Formula & Symmetry & System & Functional & Remark & Result \\
\hline
α-quartz SiO2 & P3221 & Ge on Si's site next to N on O's site & hybrid DFT (HSE06) & - & pair binding energy (isolated defects minus complex) for neutral pair from neutral constituents 0.31 eV \\
m-zirconia & - & titanium on the zirconium site paired with a zirconium vacancy & hybrid DFT (HSE06) & some electrons of Ti_Zr–v_Zr(-5) may be the host's own; Ti_Zr–v_Zr(-5) may not be converged; Ti_Zr–v_Zr can rearrange into a lower defect; v_Zr can rearrange into a lower defect & pair binding energy (isolated defects minus complex) for Fermi energy at the conduction band edge -0.56 eV \\